DFT results

With DFT-r2SCAN, we obtain for ordered ZrTa0.5Nb0.5Ge (#71) a maximum phonon energy of 34 meV.
Calculations on CsNa2F3 (001) (#71) with r2SCAN+rVV10 yield an E_vac − E_CBM (semilocal DFT) of -0.12 eV and a surface ionisation energy I at the semilocal level of 6.40 eV.
Calculations on gamma-MgH2 (Pbcn) (-1.6% uniaxial strain along [010]) with r2SCAN+D4 yield an electron band mass of 0.53 mₑ.
Calculations on NiAs-type ScTe (P63/mmc) (-1.5% uniaxial strain along [11-20]) with PET-MAD-S 1.6 (machine-learned potential) yield a frequency of the lowest Γ-point optical mode (negative values denote imaginary frequencies) of 119.3 cm^-1.
With r2SCAN + SOC, we obtain for conduction-band electrons in Rb3CuO2 (#14) a Seebeck coefficient (1e+18 cm⁻³ doping, 900 K) of -602 μV K⁻¹, a Seebeck coefficient (1e+19 cm⁻³ doping, 900 K) of -404 μV K⁻¹, a Seebeck coefficient (1e+20 cm⁻³ doping, 900 K) of -214 μV K⁻¹ and a Seebeck coefficient (1e+21 cm⁻³ doping, 900 K) of -53 μV K⁻¹.
Calculations on PuRuB4 (#65) (uniaxial [010] strain of +3%) with DFT (LDA) (remark: not the ground state) yield a magnetic moment of 0.73 Bohr magnetons per atom.
Calculations on Ti5MoRh4 (P4/mmm) with DFT-r2SCAN yield a volume-normalised absorption cross-section of a small spherical particle in water over 400–700 nm of 11 μm²/μm³ and a volume-normalised absorption cross-section of a small spherical particle in water over 700–1350 nm of 4.7 μm²/μm³.
Calculations on F on O's site in PbTiO3 (C2/c) (site 8f at 0.14 0.22 0.85) with r2SCAN with HSE06 band edges (remark: further charges may be stable) yield a donor level (+/0) above Ev of 3.12 eV and a donor ionization energy (+/0) of 0.74 eV.
With r2SCAN+rVV10, we obtain for Y6MnAs2 (#189) a d(log moment)/d(log volume) of 0.64 and a bulk modulus B of 62.6 GPa.
Calculations on ordered Cs0.5K0.5PbCl3 (#146) with r2SCAN+rVV10 yield an in-plane (ab) hole effective mass of 0.43 mₑ and a hole mass parallel to the c-axis of 0.48 mₑ.
Calculations on Y2CuAl3 (#8) with DFT-r2SCAN yield a NN Cu–Al separation of 2.53 Å, a dNN(Al–Al) of 2.65 Å, a NN Y–Al separation of 3.04 Å and a NN Y–Cu separation of 3.06 Å.
Calculations on BaPdO2 (#63) with DFT-r2SCAN yield an electron effective mass along c of 0.90 mₑ, an electron effective mass along [100] of 3.4 mₑ and an effective electron mass in the b direction of 21 mₑ.
Calculations on the I4_1/amd TiO2(112)/P4/nmm SnO(001) interface with r2SCAN+rVV10 with HSE06 band edges yield a ΔEv (TiO2 relative to SnO) of -3.22 eV and a ΔEc (TiO2 relative to SnO) of 0.132 eV.
Calculations on Sr4Rh (#64) with r2SCAN+rVV10 yield an average atomic basin volume of strontium from Bader analysis of 39.6 Å^3 and an average atomic basin volume of rhodium from Bader analysis of 60.8 Å^3.
Calculations on P-6m2 TaN(10-10) deposited on P4_2/mnm MgF2(100) with r2SCAN+rVV10 yield a minimum atom–atom distance between film and substrate of 2.19 Å and a potential step due to the interface dipole of -0.62 eV.
Calculations on SO2 (#19) ([001], [010] shear strain component = +4.5%) with r2SCAN+D3(BJ) yield a frequency of the lowest Γ-point optical mode (negative values denote imaginary frequencies) of 54.24 cm^-1.
Calculations on MnMoCo2Ni4 (#123) (m/n superlattice, m = 2, n = 2) with DFT-PBEsol yield an average volume per atom of 11.0 A^3/atom.
With PET-MAD-S 1.6 (machine-learned potential), we obtain for Ga4NSb3 (#25) a frequency of the lowest Γ-point optical mode (negative values denote imaginary frequencies) of -67.58 cm^-1.
Calculations on Se2Cl (#12) with rVV10 yield a formation energy from the elements of -0.21 eV per atom.
Calculations on Ti2MnPtC (#123) with DFT-r2SCAN yield a mean atoms-in-molecules (AIM) charge on Ti of 1.60 e, a mean atoms-in-molecules (AIM) charge on Mn of 0.79 e, a mean atoms-in-molecules (AIM) charge on Pt of -2.03 e and a mean atoms-in-molecules (AIM) charge on C of -1.96 e.
With DFT-r2SCAN, we obtain for beta-Al2TiO5 (Cmcm) (-2.4% uniaxial strain along [010]) a frequency of the lowest Γ-point optical mode (negative values denote imaginary frequencies) of 178.1 cm^-1, an orientationally averaged electronic relative permittivity εr,∞ of 3.849 and a direction-averaged n(0) of 1.962. In experiments on unstrained Al2TiO5 (orthorhombic, Cmcm), the refractive index is 2.04 (at 589 nm, greatest principal value).
With r2SCAN+D3(BJ), we obtain for ScClI2 (#12) an average volume per atom of 35.8 A^3/atom.
Calculations on holes in Na3As (P63/mmc) with HSE06 + SOC yield a Seebeck coefficient (1e+18 cm⁻³ doping, 300 K) of 532 μV K⁻¹, a Seebeck coefficient (1e+19 cm⁻³ doping, 300 K) of 340 μV K⁻¹, a Seebeck coefficient (1e+20 cm⁻³ doping, 300 K) of 189 μV K⁻¹ and a Seebeck coefficient (1e+21 cm⁻³ doping, 300 K) of 84 μV K⁻¹.
Calculations on LiHgPd2F8 (C2/m) with DFT-r2SCAN yield a Hg 5d orbital occupancy per atom of 9.9, an occupied Hg 5d band center relative to the valence band maximum of -5.57 eV, a Pd 4d orbital occupancy per atom of 8.1, an occupied Pd 4d band center relative to the valence band maximum of -2.47 eV, a F 2p orbital occupancy per atom of 5.6 and an occupied F 2p band center relative to the valence band maximum of -4.55 eV.